First-principles data

Formula; Space group; Functional; Calculated onset above band gap [eV]; Onset of direct absorption at 10 per μm [eV]; Direct absorption at 589 nm [per μm]; Efficiency of an ideal solar cell 0.5 μm thick by direct absorption [%]
RbPbSb; P63mc; r2SCAN+rVV10 shifted to the HSE06 gap; 0.17; 1.48; 35; 17.9
CsPaP2; R-3m; r2SCAN+rVV10 shifted to the HSE06 gap; 0.09; 2.22; 2.9; 19.9
ZnIn2Se4; I-4; r2SCAN+rVV10 shifted to the HSE06 gap; 0.04; 3.04; 2.7; 22.3
Sr2CuNpS5; Cmc21; r2SCAN shifted to the HSE06 gap; 0.19; 0.91; 12; 16.8